{"compound": "SrAu4As2", "space_group": "P42/mnm", "method": "r2SCAN", "worst-axis ρ_0λ [×10⁻¹⁶ Ω m²]": 33.3}
{"compound": "WRh3Pt", "space_group": "P-1", "method": "r2SCAN", "worst-axis ρ_0λ [×10⁻¹⁶ Ω m²]": 12.7}
{"compound": "Ti2Cr", "space_group": "Cmcm", "method": "r2SCAN", "worst-axis ρ_0λ [×10⁻¹⁶ Ω m²]": 53.2}
{"compound": "Ni3RhCu", "space_group": "P21/m", "method": "r2SCAN", "worst-axis ρ_0λ [×10⁻¹⁶ Ω m²]": 11.9, "spin polarization of the current [%]": 56}
{"compound": "Pd3SbAs", "space_group": "C2/m", "method": "r2SCAN", "worst-axis ρ_0λ [×10⁻¹⁶ Ω m²]": 29.5}
{"compound": "Ba4LuPt3O12", "space_group": "C2/m", "method": "r2SCAN", "worst-axis ρ_0λ [×10⁻¹⁶ Ω m²]": 167, "spin polarization of the current [%]": -89}
{"compound": "LuFe2Si2", "space_group": "I4/mmm", "method": "r2SCAN", "worst-axis ρ_0λ [×10⁻¹⁶ Ω m²]": 22.3, "spin polarization of the current [%]": 78}
{"compound": "LaCu3Zn2", "space_group": "P6/mmm", "method": "r2SCAN", "worst-axis ρ_0λ [×10⁻¹⁶ Ω m²]": 16.4}
{"compound": "Ti3CuZn2", "space_group": "P4/mmm", "method": "r2SCAN", "worst-axis ρ_0λ [×10⁻¹⁶ Ω m²]": 19.2}
{"compound": "La2Zn4Ga3Al", "space_group": "P-4m2", "method": "r2SCAN", "worst-axis ρ_0λ [×10⁻¹⁶ Ω m²]": 22.8}
{"compound": "TaNb3Mn4", "space_group": "P4/mmm", "method": "r2SCAN", "worst-axis ρ_0λ [×10⁻¹⁶ Ω m²]": 16.4}
{"compound": "BaPtBi", "space_group": "Imma", "method": "r²SCAN+rVV10", "worst-axis ρ_0λ [×10⁻¹⁶ Ω m²]": 130}
{"compound": "Ca6Au2S", "space_group": "P21/c", "method": "r2SCAN", "worst-axis ρ_0λ [×10⁻¹⁶ Ω m²]": 33.4}
{"compound": "Fe5Co", "space_group": "P-1", "method": "r2SCAN", "worst-axis ρ_0λ [×10⁻¹⁶ Ω m²]": 10.1, "spin polarization of the current [%]": 57}
{"compound": "Nb2V2CoNi", "space_group": "Amm2", "method": "r2SCAN", "worst-axis ρ_0λ [×10⁻¹⁶ Ω m²]": 44.1}
{"compound": "NiPdSi", "space_group": "P-62m", "method": "r2SCAN", "worst-axis ρ_0λ [×10⁻¹⁶ Ω m²]": 21.7}
{"compound": "PdPtGa", "space_group": "Pnma", "method": "r2SCAN", "worst-axis ρ_0λ [×10⁻¹⁶ Ω m²]": 19.0}
{"compound": "Ni4Cu3Zn2", "space_group": "C2/m", "method": "r2SCAN", "worst-axis ρ_0λ [×10⁻¹⁶ Ω m²]": 12.7}
{"compound": "Fe3Ni", "space_group": "P2/m", "method": "r2SCAN", "worst-axis ρ_0λ [×10⁻¹⁶ Ω m²]": 11.3, "spin polarization of the current [%]": 64}
{"compound": "MgZr2In5", "space_group": "Pbam", "method": "r2SCAN", "worst-axis ρ_0λ [×10⁻¹⁶ Ω m²]": 20.1}
{"compound": "LaPd4In3", "space_group": "R-3m", "method": "r2SCAN", "worst-axis ρ_0λ [×10⁻¹⁶ Ω m²]": 24.0}
{"compound": "Ta2VMn3", "space_group": "P63/mmc", "method": "r2SCAN", "worst-axis ρ_0λ [×10⁻¹⁶ Ω m²]": 31.7}
{"compound": "Ti3Ir2Pt", "space_group": "Cmmm", "method": "r2SCAN", "worst-axis ρ_0λ [×10⁻¹⁶ Ω m²]": 10.0}
{"compound": "Tl3MnCr3Se8", "space_group": "R-3m", "method": "r2SCAN", "worst-axis ρ_0λ [×10⁻¹⁶ Ω m²]": 94.5, "spin polarization of the current [%]": 51}